r2SCAN meta-GGA gives La<sub>3</sub>PdSn<sub>3</sub> (space group #12) an EFG tensor eigenvalue V<sub>zz</sub> for Pd of 5.29 ×10²¹ V/m², a Pd quadrupolar asymmetry parameter η<sub>Q</sub> of 0.21, a Pd quadrupolar coupling magnitude of 84.5 MHz and a highest nuclear quadrupole resonance frequency of palladium of 25.1 MHz.
revTPSS gives dolomite CaMg(CO<sub>3</sub>)<sub>2</sub> a calculated E<sub>g</sub> (direct) of 5.79 eV.
r2SCAN meta-GGA predicts that ZrIn<sub>5</sub> (space group #8) has a spectral width of the hyperbolic regime of 0.00 eV and a ⟨ε<sub>2</sub>^inter⟩ (800–2500 nm) of 62.
r2SCAN meta-GGA predicts that SrMg<sub>4</sub>Al (space group #51) has a C<sub>44</sub> of 27.6 GPa, a C<sub>55</sub> of 18.8 GPa and a C<sub>66</sub> of 41.8 GPa.
r²SCAN+D3(BJ) predicts that NaSbOCl<sub>4</sub> (space group #12) has a volume per atom of 22 A^3/atom.
r2SCAN meta-GGA gives Sr2CuO3 (space group Immm) (at 300 K) a phonon frequency below which 50% of the heat is carried of 75 1/cm and a phonon frequency below which 90% of the heat is carried of 212 1/cm.
r2SCAN meta-GGA gives δ′-LiAl<sub>3</sub>(110) (top layer LiAl, then 2 Al and, on the other side, top layer 2 Al, then LiAl) a γ<sub>avg</sub> of 0.99 J m-2 and an average isotropic surface stress (positive = tensile) of 1.1 N/m.
r2SCAN meta-GGA gives Fe<sub>5</sub>Ge<sub>2</sub> (space group #185) an enthalpy of formation of 0.0 eV/atom.
r2SCAN meta-GGA gives Sr<sub>3</sub>PbF<sub>8</sub> (space group #139) (at 300 K) a median MFP of heat-carrying phonons of 31 nm, a median group velocity v<sub>g</sub> of the heat carriers of 2.3 km s⁻¹ and a median lifetime of heat-carrying phonons of 12 ps.
r²SCAN+U+rVV10 predicts that Rb<sub>3</sub>HgMn<sub>2</sub>Cl<sub>9</sub> (space group #164) has an E<sub>hull</sub> of 16 meV atom⁻¹, a density of 3.69 g/cm3 and a ΔE<sub>f</sub> with SOC of -1.739 eV/atom.
r2SCAN meta-GGA predicts that Ca<sub>5</sub>RhPd<sub>2</sub> (space group #55) has an EFG tensor eigenvalue V<sub>zz</sub> for Rh of -6.89 ×10²¹ V/m², a Rh quadrupolar asymmetry parameter η<sub>Q</sub> of 0.16, an EFG tensor eigenvalue V<sub>zz</sub> for Pd of -2.94 ×10²¹ V/m², a Pd quadrupolar asymmetry parameter η<sub>Q</sub> of 0.15, a Pd quadrupolar coupling magnitude of 46.9 MHz and a highest nuclear quadrupole resonance frequency of palladium of 14.0 MHz.
r2SCAN meta-GGA gives PbPt<sub>3</sub>O<sub>7</sub> (space group #148) a magnetic moment of 0.0 μB/atom.
r2SCAN meta-GGA predicts that W2C (space group Pbcn) has a plasma frequency along the a axis of 5.5 eV, a b-axis plasma energy of 4.3 eV and an ω<sub>p</sub> (E ∥ c) of 5.2 eV.
r²SCAN+rVV10 with HSE06 band edges gives Cmcm Sr3Sn2O7(100) on F-43m GaAs(100) an E<sub>v</sub>(film) - E<sub>v</sub>(substrate) of -3.04 eV and an E<sub>c</sub>(film) - E<sub>c</sub>(substrate) of -0.220 eV.
r2SCAN meta-GGA gives ScSbSe<sub>3</sub> (space group #160) a powder SHG coefficient of 156 pm/V, a d<sub>max</sub> for E(2ω) ∥ E(ω) of 220 pm/V and a Miller coefficient of 0.112 pm/V.
r2SCAN meta-GGA gives L12 Cu3Ag (space group Pm-3m) (at 300 K) a phonon frequency below which 50% of the heat is carried of 75 1/cm and a phonon frequency below which 90% of the heat is carried of 153 1/cm.